Calculated properties

r²SCAN gives NiSSe (No. 74) a magnetic moment of 0.00 μB per formula unit.
GGA-PBE predicts that TaOsSb (F-43m) has a magnetic moment of 0.00 μB per formula unit.
r²SCAN predicts that F$_7$GeHgRb (No. 63) has a magnetic moment of 0.00 μB per formula unit.
r²SCAN+rVV10 gives Sb3AsS6 (R3m) a magnetic moment of 0.00 μB per formula unit.
r²SCAN gives LaAg2F8 (I422) a magnetic moment of 1.00 μB per formula unit.
optB86b-vdW predicts that SSeW (No. 150) has a magnetic moment of 0.00 μB per formula unit.
LDA predicts that Ta2VO6 (P42/mnm) (remark: not the ground state) has a magnetic moment of 2.93 μB per formula unit.
r²SCAN+rVV10 predicts that AsCsInLuTe$_2$ (No. 63) has a magnetic moment of 0.00 μB per formula unit.